{"compound": "Ba5Au2O8", "space_group": "I4/mmm, No. 139", "system": "at 300 K", "method": "r²SCAN", "frequency ω at which the normalized cumulative κ_L reaches 50% [cm^-1]": 49, "frequency ω at which the normalized cumulative κ_L reaches 90% [cm^-1]": 293}
{"compound": "IrRh2Co4", "space_group": "C2/m", "method": "MACE-MPA-0 (machine-learned potential)", "lowest zone-center optical phonon frequency (negative if imaginary) [cm^-1]": 104.3}
{"compound": "LaTiAsO2", "space_group": "Cmcm, No. 63", "method": "r²SCAN", "electric field gradient V_zz at O [×10²¹ V/m²]": -1.22, "O quadrupolar asymmetry parameter η_Q": 0.50, "magnitude of e²qQ/h at the O site [MHz]": 0.753, "highest NQR transition frequency for O [MHz]": 0.216}
{"compound": "KPb2Br5", "space_group": "I4/mcm", "method": "r2SCAN+rVV10 and r2SCAN", "Froehlich coupling parameter of the electron polaron": 4.06, "polaron binding energy E_pol (electron) [meV]": 67, "mean energy of the longitudinal polar phonons [meV]": 16}
{"compound": "AlVO4-type aluminum orthophosphate", "space_group": "P-1, No. 2", "method": "r2SCAN + spin-orbit coupling", "spin-splitting energy ΔE (VB) [meV]": 0.00, "k-linear spin-splitting coefficient of the valence band [eV Å]": 0.00, "spin splitting of the conduction band [meV]": 0.00, "spin-splitting parameter α of the conduction band [eV Å]": 0.00}
{"compound": "Sc2Ge2Te5", "space_group": "Cm, No. 8", "system": "(010) slab, 11.7 Å film", "method": "PET-MAD-S 1.6 (machine-learned potential)", "γ_surf [J m-2]": 0.2}
{"compound": "Pd2PtGe4", "space_group": "C2/m, No. 12", "method": "r²SCAN", "remark": "metallic, and in good metals electrons carry most of the heat", "Pugh's ratio B/G": 2.39, "longitudinal acoustic velocity [km s⁻¹]": 4.49, "transverse sound velocity [km s⁻¹]": 2.33, "mean sound velocity v_m [km s⁻¹]": 2.60, "θ_Debye [K]": 301, "κ_ph,min [W/m·K]": 0.77}
{"compound": "Ba2Pt2In", "space_group": "Immm, No. 71", "method": "r²SCAN", "number of 5p electrons per barium atom in filled states": 6.0, "normalized first moment of the occupied Ba 5p projected density of states about E_F [eV]": -13.81, "number of 5d electrons per platinum atom in filled states": 9.3, "normalized first moment of the occupied Pt 5d projected density of states about E_F [eV]": -2.87, "number of 5s electrons per indium atom in filled states": 1.5, "normalized first moment of the occupied In 5s projected density of states about E_F [eV]": -5.57}
{"compound": "gurimite (barium orthovanadate)", "system": "Y substituting for vanadium, 1 in 4", "method": "r²SCAN", "substitution energy E_sub [eV]": 4.3}
{"compound": "WRu2", "space_group": "I41/amd, No. 141", "method": "r²SCAN", "average DOS within approximately ±0.4 eV of the Fermi level [states/eV per atom]": 0.753}
{"compound": "ScAlCO", "space_group": "P63mc, No. 186", "method": "r²SCAN", "static dielectric constant": 19}
{"compound": "Ca2CuZn2P3", "space_group": "P63/mmc, No. 194", "system": "H interstitial, in the growth that favours it most", "method": "r2SCAN with HSE06 band edges", "formation energy at the VBM for charge state +1 [eV]": 1.68, "formation energy at the VBM for charge state 0 [eV]": 1.52, "formation energy at the VBM for charge state -1 [eV]": 1.53}
{"compound": "Mg8Au2Cu4AlGa", "space_group": "P2/m, No. 10", "method": "HSE06", "calculated energy band gap [eV]": 0.0}
{"compound": "AlSiSe3", "space_group": "P-31m, No. 162", "method": "r2SCAN+rVV10", "convex hull distance ΔE_hull [meV per atom]": 1, "E_coh [eV atom⁻¹]": 4.06, "calculated density [g/cc]": 4.25}
{"compound": "PbLu2Se4", "space_group": "Pnma, No. 62", "method": "r2SCAN+rVV10", "⟨V_Bader⟩(Pb) [Å³]": 24.9, "⟨V_Bader⟩(Lu) [Å³]": 14.5, "⟨V_Bader⟩(Se) [Å³]": 32.5}
{"compound": "Rb2Pd3S4", "space_group": "Fddd, No. 70", "method": "r²SCAN", "effective electron mass in the b direction [mₑ]": 0.91, "electron effective mass along [001] [mₑ]": 1.3, "effective electron mass in the a direction [mₑ]": 1.7}
{"compound": "LaHg3P3", "space_group": "P63/mmc, No. 194", "method": "r²SCAN", "calculated density [g/cc]": 8.13, "E_hull (compound itself excluded from the hull) [meV per atom]": 155, "E_coh [eV atom⁻¹]": 2.62, "D(E_F) [per eV per atom]": 0.03}
{"compound": "CsFeCl4", "space_group": "Pnma", "system": "(100) surface, ending in Cl over Cs", "method": "r2SCAN+U+rVV10", "energy of occupied surface states above the valence band maximum [eV]": 0.19, "direction-averaged surface stress (tensile positive) [N/m]": 0.1}
{"compound": "YSc15Zr4", "space_group": "P4/mmm, No. 123", "method": "r²SCAN", "net magnetization [μB/atom]": 0.0}
{"compound": "CaPd3In2", "space_group": "P63/mmc, No. 194", "method": "r²SCAN", "ε″ (interband, 0.5 eV)": 90, "ε″ (interband, 0.75 eV)": 45, "ε″ (interband, 1 eV)": 22, "ε″ (interband, 1.25 eV)": 13, "ε″ (interband, 1.5 eV)": 11, "ε″ (interband, 2 eV)": 6.3}
{"compound": "thorium oxyselenide", "space_group": "P4/nmm, No. 129", "method": "HSE06 + spin-orbit coupling", "intrinsic S at 900 K [μV K⁻¹]": -130}
{"compound": "Zn2VO(PO4)2", "space_group": "I4cm, No. 108", "method": "r2SCAN+U", "net magnetization [μB/atom]": 0.0}
{"compound": "CaPdPtAl2", "space_group": "P4/nmm, No. 129", "method": "r²SCAN", "volume per atom [A^3/atom]": 19}
{"compound": "V13Mo3", "space_group": "Amm2, No. 38", "method": "r²SCAN", "bandwidth of hyperbolic dispersion [eV]": 0.00, "average interband ε₂ between 800 and 2500 nm": 30}